Simulation summary

At the r²SCAN level, La₂Ru₃Ga₅ (space group No. 72) shows a mean atoms-in-molecules (AIM) charge on La of 1.48 e, a mean atoms-in-molecules (AIM) charge on Ru of -0.86 e and a mean atoms-in-molecules (AIM) charge on Ga of -0.07 e. At the HSE06 level, AgCu₂RuF₈ (space group No. 2) shows a calculated E_g of 2.06 eV. At the r²SCAN level, Li2Ba2Cd (space group Immm) shows a width of the energy range where the principal components of Re ε differ in sign of 0.00 eV and an average interband dielectric loss factor ε″ over the 800–2500 nm band of 28. According to HSE06 + SOC, p-type conduction in Ba₂TeSe₂ (space group No. 139) has a peak τ-scaled power factor σS²/τ at 300 K of 23 ×10¹⁰ W/(m K² s), a peak τ-scaled power factor σS²/τ at 600 K of 44 ×10¹⁰ W/(m K² s) and a peak τ-scaled power factor σS²/τ at 900 K of 56 ×10¹⁰ W/(m K² s). According to vdW-DF-cx, substitutional Hg on the Al site in L21 VNi₂Al (substitution level 1/8) has a density of states within about 0.4 eV of the Fermi energy of 1.027 states/eV per atom. At the PET-OMAD-S (machine-learned potential) level, orthorhombic copper germanide (biaxially strained by +2% in the (010) plane) shows a mean atomic volume of 12.4 Å³/atom. At the r²SCAN level, Egyptian blue (CaCuSi₄O₁₀) shows a net magnetization of 0.06 Bohr magnetons per atom. According to r²SCAN, Y2MnS4 (space group Fd-3m) has a calculated E_g of 1.88 eV. According to PET-MAD-S 1.6 (machine-learned potential), BaHgAsF (space group No. 129) (remark: without LO-TO splitting) has an ω_max(Γ) of 232 1/cm. According to r²SCAN, Cd2Ta2O7 (space group Fd-3m) has a Cd RMS displacement per axis at 0 K of 0.044 Å, a Ta RMS displacement per axis at 0 K of 0.029 Å and an O RMS displacement per axis at 0 K of 0.059 Å. At the r2SCAN+rVV10 level, LaPS₄ (space group No. 142) (absolute temperature 600 K) shows a κ_L along a in a single 100 nm grain of 0.88 W/m·K, a lattice contribution to the thermal conductivity along b within one grain of size 100 nm of 0.88 W/m·K and a lattice thermal conductivity along the c axis within a single 100 nm grain of 0.90 W/m·K. According to r2SCAN+rVV10, La3YSb4 (space group Cmmm) has a C44 of 22.6 GPa, a C55 of 63.3 GPa and a C66 of 22.5 GPa. According to HSE06, Cs8Pb7SnO12 (space group P21/m) has a mean atomic volume of 29.2 Å³/atom. At the HSE06 level, Cu₂HgSnS₂TeSe (space group No. 8) (remark: doubtful) shows a calculated E_g of 0.50 eV. At the r²SCAN level, Na₂CrH₅ (space group No. 62) shows an energy above hull (E_hull) of 6 meV per atom, a cohesive energy E_c of 2.38 eV/atom and a crystallographic density D_x of 2.01 g/cc. According to r2SCAN+rVV10, Tl₅AmS₄ (space group No. 12) has an Am local moment of 5.84 μ_B. At the r2SCAN + SOC level, CB electrons in GaC₄N₂H₄Cl₃ (space group No. 15) shows a S (600 K, doping 1e+18 cm⁻³) of -738 μV/K, a S (600 K, doping 1e+19 cm⁻³) of -540 μV/K, a S (600 K, doping 1e+20 cm⁻³) of -341 μV/K and a S (600 K, doping 1e+21 cm⁻³) of -141 μV/K. According to r²SCAN, Nb₁₀C₇ (space group No. 12) has a reflectance at 450 nm of 52 %, a reflectance at 550 nm of 53 %, a reflectance at 633 nm of 52 % and a reflectance at 650 nm of 53 %. At the PBEsol+DMFT level, Mg5MnS6 (space group C2/m) shows a max. long-lived d moment (PM state) of 4.793 μ_B and a largest instantaneous d-shell magnetic moment of 4.814 μ_B. At the r2SCAN+rVV10 level, LaY₂As₃ (space group No. 164) shows a G of 52.3 GPa, a Young's modulus of 129 GPa, a Poisson coefficient of 0.23, a crystallographic density D_x of 5.75 g/cc, a modulus of hydrostatic compression of 79.0 GPa and a universal anisotropy index (5G_V/G_R + K_V/K_R − 6) of 0.62. According to r²SCAN, Y₁₂ScC₇ (space group No. 148) has a mean atomic volume of 21.7 Å³/atom. According to PBEsol, rhombohedral potassium niobate ((10-10) plane strained biaxially by +2%, remaining dimensions unchanged) has an E(ε) − E(0) of 8.218 meV per atom and an average in-plane stress (tensile positive) of 5.142 GPa. At the r²SCAN level, Sc₃NiN (space group No. 63) shows a partial DOS of Sc 3d states at E_F per eV and Sc atom of 0.74, a partial DOS of Ni 3d states at E_F per eV and Ni atom of 0.30 and a partial DOS of N 2p states at E_F per eV and N atom of 0.061. At the r²SCAN level, Cu4MgRh3O8 (space group R-3m) shows a bulk modulus B of 166 GPa.